Simulation summary

crystal & space group & theory & result \\
\hline
NaLiNb$_{2}$O$_{6}$ & R3 & LDA & volume of the conventional unit cell (hexagonal axes) 343.7 Å³; number of atoms in the cell 30; volume per atom 11.46 Å³ \\
YF3 & P-3c1 & r2SCAN & volume of the conventional unit cell 275.5 Å³; number of formula units Z 6 \\
BAlPSb & R3m & LAK & volume of the conventional unit cell (hexagonal axes, Z = 3) 240.9 Å³ \\
Sn$_{4}$N$_{5}$ & C2/m & PBEsol & volume of the conventional unit cell 246.0 Å³; number of atoms in the cell 18 \\
YbAg$_{2}$Si$_{2}$ & I4/mmm & r2SCAN & volume of the conventional unit cell (10 atoms) 185.1 Å³; volume per atom 18.51 Å³ \\
NbFeP & Pnma & PBEsol & volume of the conventional unit cell 148.9 Å³; number of formula units Z 4 \\
Nb$_{2}$VMo & F$\bar{4}$3m & r2SCAN & volume of the conventional unit cell (Z = 4) 258.0 Å³; volume per atom 16.12 Å³ \\
W$_{3}$Ge$_{4}$ & I4/mmm & r2SCAN & volume of the conventional unit cell 211.6 Å³; number of atoms in the cell 14 \\
Mg3Y3RhCuZn & P-62c & PBEsol & volume of the conventional unit cell 374.1 Å³; number of formula units Z 2; volume per atom 20.78 Å³ \\
ordered InP$_{0.75}$As$_{0.25}$ & P$\bar{4}$3m & PET-OMAD-S (machine-learned potential) & volume of the conventional unit cell 208.7 Å³; number of atoms in the cell 8; volume per atom 26.09 Å³ \\
chalcopyrite CdSnP$_{2}$ & - & PBE+D3 & volume of the conventional unit cell 407.5 Å³; number of atoms in the cell 16 \\
C15 TaCo$_{2}$ & Fd$\bar{3}$m & PBE & volume of the conventional unit cell 304.1 Å³; number of atoms in the cell 24; volume per atom 12.67 Å³ \\
KMgAgTe$_{2}$ & I$\bar{4}$m2 & r²SCAN+D4 & volume of the conventional unit cell 304.8 Å³; number of atoms in the cell 10 \\
Sr6Pt2Au & P-31m & PET-OMat-S (machine-learned potential) & volume of the conventional unit cell (9 atoms) 356.0 Å³; volume per atom 39.55 Å³ \\
Sr3Ca4 & Cm & PET-OMAD-S (machine-learned potential) & volume of the conventional unit cell 630.6 Å³; number of formula units Z 2 \\
Ra2AgAu & Amm2 & r2SCAN & volume of the conventional unit cell 301.0 Å³; number of atoms in the cell 8; volume per atom 37.63 Å³ \\